Simulation summary

Compound  Theory  Smallest cross-interface atomic separation [Å]  Interface dipole barrier [eV]
hexagonal Zn(0001)/tetragonal BaSrTi2O6(110) [perovskite (100)]  r2SCAN+rVV10  1.95  2.25